Within PBEsol, RbCuTiN2 [P-4m2] is found to have a unit cell volume (5 atoms) of 81.97 Å³. Within mBEEF, InGaAl₂Sb₂As₂ [Cm] is found to have a cell volume of 438.0 Å³ and a number of atoms in the cell of 16. ScY₄N₅ (scandium yttrium nitride) [I4/m] was studied in HSE06, where its volume of the unit cell equals 278.4 Å³ and its number of formula units Z equals 2. Within r2SCAN, Zn₆SSe₅ [R3] is found to have a unit-cell volume (hexagonal axes) of 799.1 Å³ and a number of atoms in the cell of 36. Within r2SCAN, LiCr₂Se₄ (lithium chromium selenide) [P2/m] is found to have a volume of the conventional unit cell of 141.6 Å³ and a number of atoms in the cell of 7. WGe₂ (tungsten germanide) [I4/mmm] was studied in HISS+SOC, where its volume of the conventional unit cell equals 88.32 Å³ and its number of formula units Z equals 2. WCo₂ intermetallic [C2/m] was studied in HSE06, where its unit cell volume equals 140.6 Å³, its number of formula units Z equals 4 and its volume per atom equals 11.71 Å³. Within PET-OMat-S (machine-learned potential), Zr₂Nb₃N₅ (zirconium niobium nitride) [P6̄m2] is found to have a volume of the unit cell (10 atoms) of 115.8 Å³. Within r2SCAN, Sr₂Zn₂As₃ (strontium zinc arsenide) [C2/m] is found to have a unit cell volume (Z = 4) of 672.0 Å³. Within SevenNet-l3i5+D3(BJ) (machine-learned potential), Cs₂LiAlCl₆ (cesium lithium aluminum chloride) [Fm3̄m] is found to have a conventional cell volume of 1012 Å³ and a number of formula units Z of 4. MgTiN₂ (magnesium titanium nitride) [I4₁/amd] was studied in vdW-DF-cx, where its unit cell volume equals 154.6 Å³ and its number of atoms in the cell equals 16. SiO₂ [P6̄2c] was studied in PBE, where its unit cell volume equals 359.3 Å³ and its number of atoms in the cell equals 18. WCu₃ intermetallic [Fm3̄m] was studied in r2SCAN, where its conventional cell volume (Z = 4) equals 200.8 Å³. Rb₂Li₂STe [P4mm] was studied in vdW-DF-cx, where its unit cell volume (6 atoms) equals 164.8 Å³ and its volume per atom equals 27.47 Å³. Within r2SCAN+U, Ba2CrO4 [Pnma] is found to have a cell volume V (28 atoms) of 474.3 Å³. AmCl₃ (americium chloride) [P6₃/m] was studied in r2SCAN, where its unit cell volume equals 202.6 Å³ and its number of formula units Z equals 2. Within PBEsol, antiperovskite Mn₃GaC [Pm3̄m] is found to have a unit cell volume of 53.42 Å³ and a number of formula units Z of 1. SnSTe [P3m1] was studied in PBE+D3(BJ), where its volume of the conventional unit cell equals 312.6 Å³ and its number of atoms in the cell equals 12. Cd₃S₂Te [P3m1] was studied in PET-OMAD-S (machine-learned potential), where its unit cell volume equals 165.8 Å³, its number of formula units Z equals 1 and its volume per atom equals 27.64 Å³. Within r2SCAN+rVV10, Bi4O4TeCl [Cmmm] is found to have a cell volume of 392.4 Å³ and a number of formula units Z of 2. Within LDA, PtCl₂Br₂ [P2/m] is found to have a volume of the conventional unit cell of 111.5 Å³ and a number of formula units Z of 1. Within r2SCAN-L, L12 Fe₃Ge is found to have a conventional cell volume (Z = 1) of 48.30 Å³. Sc₅Co₄Pd intermetallic [P4/mmm] was studied in r2SCAN, where its volume of the conventional unit cell (10 atoms) equals 160.0 Å³. chalcopyrite-type LiPN₂ was studied in r2SCAN, where its unit-cell volume equals 149.4 Å³ and its number of atoms in the cell equals 16.